Mn₂Ga₂Se₅ [P3̄m1]
functional: r2SCAN+SOC
remark: not the ground state
magnetic moment: 9.97 μB/formula unit

LiCu₂Sn [P6₃/mmc]
functional: r2SCAN+rVV10
magnetic moment: 0.00 μB/formula unit

LaIr₂B₂ [Fddd]
functional: r2SCAN meta-GGA
magnetic moment: 0.00 μB/formula unit

CaHo₂Te₃ [P3̄m1]
functional: r2SCAN meta-GGA
remark: 4f moments left out
magnetic moment: 0.00 μB/formula unit

AgIrO₃ [Fd3̄m]
functional: r2SCAN meta-GGA
magnetic moment: 0.00 μB/formula unit

Ag₂AlSn₃Ge₃ [P3̄m1]
functional: r2SCAN meta-GGA
magnetic moment: 0.00 μB/formula unit

Mg₂Sc₂O₅ [P3̄]
functional: r2SCAN meta-GGA
magnetic moment: 0.00 μB/formula unit

orthorhombic Mo₂C
functional: r2SCAN meta-GGA
magnetic moment: 0.00 μB/formula unit